Simulation summary

- Li2Se in Fdd2: PBEsol volume of the unit cell (Z = 8) 409.3 Å³
- Ga4Al2PSb5 in P3m1: r²SCAN0 unit-cell volume 324.9 Å³, number of atoms in the cell 12
- Pb7S2I3Br7 in Pm: PBE unit cell volume 697.3 Å³, number of formula units Z 1
- Mg3Pt2AuGa3 in P-62m: r2SCAN volume of the unit cell (9 atoms) 155.8 Å³
- calcite-type ScBO3: PBEsol unit cell volume (hexagonal axes) 299.2 Å³, number of formula units Z 6
- Co3NiSi4 in P21: PBE unit-cell volume (Z = 2) 175.7 Å³
- TlMgYCl6 in P312: vdW-DF2 unit cell volume (9 atoms) 279.9 Å³
- Ti3Ta2Mo in P-1: r2SCAN unit cell volume (12 atoms) 204.7 Å³
- Lu4PdPt3P4 in Fmm2: r2SCAN unit cell volume 869.5 Å³, number of formula units Z 4
- Mg3VO4 in Pm-3m: r²SCAN+U conventional cell volume (8 atoms) 76.40 Å³, volume per atom 9.550 Å³
- V2CoNi2Si4 in P3m1: r2SCAN unit cell volume 120.0 Å³, number of atoms in the cell 9
- Mo2Ru2CoIrSi6 in Fmm2: HISS conventional cell volume (48 atoms) 709.6 Å³